Computed values

r2SCAN+D3(BJ) predicts that S1 Sb2 Se1 Te1 [C2/m] has a unit cell volume (Z = 4) of 563.2 Å³ and a volume per atom of 28.16 Å³.
HSE06 gives Cr1 O4 Sn1 [Cmmm] a unit cell volume of 127.7 Å³, a number of atoms in the cell of 12 and a volume per atom of 10.64 Å³.
PBE gives Al2 Ge2 Y1 [P-3m1] a unit cell volume (5 atoms) of 105.9 Å³.
r2SCAN gives Au2 Mg1 Ti1 [P6₃/mmc] a unit cell volume of 143.9 Å³ and a number of formula units Z of 2.
PBEsol predicts that GaAl3P2Sb2 [Cm] has a unit cell volume of 388.9 Å³ and a number of formula units Z of 2.
r2SCAN+rVV10 gives Au1 Cs8 Ga3 In5 Tl3 [R-3] a unit cell volume (hexagonal axes) of 4888 Å³ and a number of atoms in the cell of 120.
r2SCAN predicts that Bi4 Ge1 O7 Te1 [Pmc2₁] has a unit cell volume (Z = 2) of 441.2 Å³ and a volume per atom of 16.97 Å³.
r2SCAN+D3(BJ)+SOC predicts that In1 Pt2 Zn1 [Cmcm] has a unit cell volume of 251.2 Å³ and a number of formula units Z of 4.
LDA+U gives α-LiAlO2 [R-3m] a unit cell volume (hexagonal axes) of 93.24 Å³, a number of formula units Z of 3 and a volume per atom of 7.770 Å³.
r2SCAN predicts that manganese distannide (MnSn₂) [I4/mcm] has a unit cell volume of 257.7 Å³, a number of formula units Z of 4 and a volume per atom of 21.48 Å³.
r2SCAN+rVV10 predicts that Bi1 Cd1 Na1 [Pnma] has a unit cell volume (12 atoms) of 337.6 Å³ and a volume per atom of 28.13 Å³.
PET-OMat-S (machine-learned potential) gives Co1 Ir1 Mo1 W1 [Pmmm] a unit cell volume (Z = 1) of 56.45 Å³ and a volume per atom of 14.11 Å³.